{"formula": "Y2PtAgAl4", "sg": "Amm2, orthorhombic", "xc": "r²SCAN", "reflectance (450 nm) [%]": 53, "reflectance (550 nm) [%]": 55, "reflectance (633 nm) [%]": 56, "reflectance (650 nm) [%]": 56}
{"formula": "La3Tl2Sn5", "sg": "Cmmm, orthorhombic", "xc": "r²SCAN", "reflectance (450 nm) [%]": 57, "reflectance (550 nm) [%]": 60, "reflectance (633 nm) [%]": 64, "reflectance (650 nm) [%]": 65}